## YPdZn (space group P-62m)
AM05 results
density of states within about 0.4 eV of the Fermi energy: 0.660 states/eV per atom

## Cu6TeSe6 (space group R-3m)
hybrid DFT (HSE06) results
density of states within about 0.4 eV of the Fermi energy: 0.314 states/eV per atom

## Hf<sub>4</sub>Zr<sub>3</sub>C<sub>7</sub> (space group R3m), neutral missing hafnium atom (v<sub>Hf</sub>) (site 2 of 4), 42-atom cell
MGGAC results
density of states within about 0.4 eV of the Fermi energy: 0.247 states/eV per atom

## In<sub>2</sub>Al<sub>6</sub>N<sub>4</sub>Sb<sub>3</sub>As (space group Cm)
MS-PBEl results
density of states within about 0.4 eV of the Fermi energy: 0.152 states/eV per atom

## Ti<sub>3</sub>VTe<sub>6</sub> (space group R-3), neutral missing titanium atom (Va<sub>Ti</sub>) (6-fold site), 30-atom cell
DFT (PBEsol) results
density of states within about 0.4 eV of the Fermi energy: 0.713 states/eV per atom
spin polarization ratio near the Fermi energy: 18.76 %
net spin magnetic moment per cell: 4.702 μ_B
maximum spin magnetic moment on a single atom: 1.813 μ_B

## TiCoPdGa (space group I-4m2), neutral Ti vacancy, 32-atom cell
DFT (r2SCAN) results
density of states within about 0.4 eV of the Fermi energy: 0.474 states/eV per atom

## TaPt<sub>2</sub>Se<sub>6</sub> (space group P-3m1)
DFT (r2SCAN) results
density of states within about 0.4 eV of the Fermi energy: 0.236 states/eV per atom

## TaFe<sub>4</sub>Rh (space group F-43m), nickel at the iron position (Ni<sub>Fe</sub>), 1 in 16
hybrid DFT (HSE06) results
density of states within about 0.4 eV of the Fermi energy: 0.549 states/eV per atom
spin polarization ratio near the Fermi energy: -36.36 %
net spin magnetic moment per cell: 41.54 μ_B
maximum spin magnetic moment on a single atom: 2.935 μ_B

## SrMg<sub>2</sub>AuAg (space group Fmm2)
DFT (r2SCAN) results
density of states within about 0.4 eV of the Fermi energy: 0.477 states/eV per atom
Γ-point frequency of the computational cell's topmost phonon branch: 273.5 cm⁻¹

## Hf4InGaN2 (space group P-6m2)
MGGAC results
density of states within about 0.4 eV of the Fermi energy: 0.314 states/eV per atom

## Zn<sub>9</sub>Te<sub>2</sub>SeC<sub>9</sub> (space group P-62m)
DFT (PBEsol) results
density of states within about 0.4 eV of the Fermi energy: 0.330 states/eV per atom

## WNi<sub>7</sub> (space group P-6m2)
hybrid DFT (HSE06) results
density of states within about 0.4 eV of the Fermi energy: 0.561 states/eV per atom

## TaW<sub>2</sub>MoAs<sub>6</sub> (space group Cm), neutral tungsten on the arsenic site (W<sub>As</sub>) (next to 1 Mo and 3 W), 30-atom cell
HISS results
density of states within about 0.4 eV of the Fermi energy: 0.268 states/eV per atom

## Cr3Si-type Nb<sub>3</sub>Si
DFT (LDA) results
density of states within about 0.4 eV of the Fermi energy: 1.101 states/eV per atom

## NbW<sub>2</sub>Mo<sub>8</sub> (space group C2/m), -1.6% biaxial strain in the (010) plane
DFT (PBEsol) results
density of states within about 0.4 eV of the Fermi energy: 0.546 states/eV per atom
E(ε) − E(0): 13.94 meV per atom
mean in-plane normal stress in the tension-positive convention: -9.118 GPa

## InAu<sub>2</sub>Sb (space group Amm2)
WC results
density of states within about 0.4 eV of the Fermi energy: 0.387 states/eV per atom

## FeAl<sub>3</sub>Si<sub>2</sub> (space group I4cm)
r2SCAN+rVV10 results
density of states within about 0.4 eV of the Fermi energy: 0.226 states/eV per atom

## BaZn<sub>2</sub> (space group P6/mmm)
hybrid DFT (HSE06) results
density of states within about 0.4 eV of the Fermi energy: 0.727 states/eV per atom

## CuAg (space group Pmma)
DFT (PBEsol) results
density of states within about 0.4 eV of the Fermi energy: 0.321 states/eV per atom
ΔE<sub>mix</sub> vs. P63/mmc Ag and P63/mmc Cu: 91.80 meV per atom

## WMo<sub>14</sub>Al (space group P4/mmm), neutral missing molybdenum atom (v<sub>Mo</sub>) (site 1 of 5), 32-atom cell
vdW-DF-C09 results
density of states within about 0.4 eV of the Fermi energy: 0.755 states/eV per atom

## Sr2YO3 (space group P-3m1), P3m1 order with 17% unlike pairs
HISS+SOC results
density of states within about 0.4 eV of the Fermi energy: 0.162 states/eV per atom

## CaNi<sub>6</sub>As<sub>4</sub> (space group P-6m2), copper at the nickel position (Cu<sub>Ni</sub>) (11-fold site), 1 in 18
DFT (PBEsol) results
density of states within about 0.4 eV of the Fermi energy: 0.577 states/eV per atom

## HgO<sub>2</sub> (space group Pa-3)
WC results
density of states within about 0.4 eV of the Fermi energy: 0.313 states/eV per atom

## AgBSe2 (space group C2/m)
GAM results
density of states within about 0.4 eV of the Fermi energy: 0.413 states/eV per atom